With r²SCAN, we obtain for Al₃CdSiP₅ [P2₁] a unit-cell volume (Z = 4) of 832.8 Å³.
With HSEsol, we obtain for In₃₁SbSe₃₂S₁₆ [Cm] a unit-cell volume of 5251 Å³ and a number of formula units Z of 2.
Calculations on Zr6CoAlSb [P-62c] with MACE-MPA-0 (machine-learned potential) (remark: doubtful: it relaxed to a cell whose proportions differ from the given one's by over 8%) yield a unit-cell volume (Z = 2) of 370.2 Å³.
Calculations on W₂TlCs₃S₈ [Pc] with HSE06+D3 yield a unit-cell volume (Z = 2) of 856.8 Å³.
With HSE, we obtain for ZnSiO₃ [R3c] a unit-cell volume (hexagonal axes) of 251.3 Å³ and a number of atoms in the cell of 30.
Calculations on SrGaAlS4 [P4/nbm] with HSE yield a unit-cell volume (14 atoms) of 334.3 Å³ and a volume per atom of 23.88 Å³.
Calculations on AgRbH₂Cl₄ [I222] with r²SCAN yield a unit-cell volume of 382.5 Å³ and a number of formula units Z of 2.
Calculations on ZrHfCo₄Si₄ [Cmmm] with GGA-PBEsol yield a unit-cell volume of 261.2 Å³, a number of formula units Z of 2 and a volume per atom of 13.06 Å³.